First-principles data

At the DFT (r2SCAN) level, Co$_{3}$Pt [Pm-3m] shows a bulk elastic modulus of 208 GPa. At the r²SCAN+rVV10 level, Cs2HgGaI3 [Immm] shows a D(E$_{F}$) of 0.016 per eV per atom. At the DFT (r2SCAN) level, LiSi2Sb3 [Imm2] shows a minimum optical phonon frequency ω$_{min}$ at the Γ point (imaginary modes negative) of 19.50 cm⁻¹. At the r²SCAN+U level, Ti$_{7}$V$_{8}$BO$_{28}$ [P1] (remark: the magnetic order is undecided) shows a maximum magnetic moment on an individual atom of 1.53 Bohr magnetons, a μ$_{0M}$ of 0.16 T and an energy by which FM order is favored over the best competing order of -7 meV per magnetic atom. At the DFT (r2SCAN) level, SrGeTeO$_{6}$ [P312] shows a hull distance of 0.0 meV atom⁻¹, an E$_{coh}$ of 4.75 eV atom⁻¹, a mass density of 5.24 g/cm3 and a ΔH$_{f}$ (incl. SOC) of -1.964 eV atom⁻¹. At the hybrid DFT (HSE06) level, HfTiO [P3m1] (using the HfZrO cell parameters) shows a minimum optical phonon frequency ω$_{min}$ at the Γ point (imaginary modes negative) of 111.4 cm⁻¹. At the DFT (r2SCAN) level, Li$_{2}$BaY$_{4}$Te$_{6}$ [P3m1] shows an enthalpy of formation of -1.52 eV atom⁻¹. At the PET-OMat-S (machine-learned potential) level, the $\mathrm{Va_{Cs}}^{0}$ defect in CsMgInAs$_{2}$ [C2/m] (30 atoms per supercell, pure elements as reference) shows a formation energy E$_{f}$ of 1.92 eV. According to DFT (r2SCAN), NbCoNi$_{2}$ [P4/mmm] has a D(E$_{F}$) of 0.15 per eV per atom. At the r²SCAN+rVV10 with HSE06 band edges level, single-layer MoS$_{2}$/Pb(100) (remark: this method failed a lab check: a barrier's change between two contacts, against spectra) shows an electron Schottky barrier of 0.315 eV and a hole Schottky barrier of 1.763 eV. According to AM05, SrH$_{2}$CaO$_{2}$BrCl [Cm] has a V/N of 18.7 Å³ per atom. At the DFT (r2SCAN) level, a-Fe$_{71}$Mo$_{6}$B$_{5}$P$_{18}$ (at.%) (remark: a learned potential made the glass) shows a ρ of 7.28 g/cm3.